Computed values

Calculations on Sr4ON2 (R-3m) with r2SCAN+rVV10 yield a net magnetization of 0.00 Bohr magnetons per atom. With HSE06 hybrid DFT, we obtain for TlAlO2 (Ima2) a net magnetization of 0.00 Bohr magnetons per atom. With DFT (PBE), we obtain for LiBaGdTe3 (Cmcm) a net magnetization of 0.00 Bohr magnetons per atom. With r2SCAN+rVV10, we obtain for Cs2AgCuI4 (P-4m2) a net magnetization of 0.00 Bohr magnetons per atom. With r2SCAN meta-GGA, we obtain for Li3Cu2TaO6 (C2/c) a net magnetization of 0.00 Bohr magnetons per atom. Calculations on Ba2AlSi3 (Imm2) with optB86b-vdW yield a net magnetization of 0.00 Bohr magnetons per atom. With r2SCAN meta-GGA, we obtain for Ti4Be3Si3 (P21/m) a net magnetization of 0.00 Bohr magnetons per atom. With r2SCAN meta-GGA, we obtain for LaRhIr2Ga2 (Cmmm) a net magnetization of 0.00 Bohr magnetons per atom. With r2SCAN meta-GGA, we obtain for Cs3VO(CO3)(O2)2 (Cm) a net magnetization of 0.00 Bohr magnetons per atom. Calculations on Ti4Tc (I4/m) with r2SCAN meta-GGA yield a net magnetization of 0.00 Bohr magnetons per atom. With r2SCAN meta-GGA, we obtain for scheelite-type lanthanum orthoarsenate a net magnetization of 0.00 Bohr magnetons per atom. With r2SCAN meta-GGA, we obtain for CsCl-type ScPd a net magnetization of 0.00 Bohr magnetons per atom. With r2SCAN+rVV10, we obtain for Rb3LiPb2O6 (C2/m) a net magnetization of 0.00 Bohr magnetons per atom. Calculations on Pd5AgSe (P4/mmm) with r2SCAN+rVV10 yield a net magnetization of 0.00 Bohr magnetons per atom. With r2SCAN meta-GGA, we obtain for HfTi2Os3 (P-3m1) a net magnetization of 0.00 Bohr magnetons per atom. With HSE06 hybrid DFT, we obtain for LaInTe2 (I4_1md) a net magnetization of 0.00 Bohr magnetons per atom.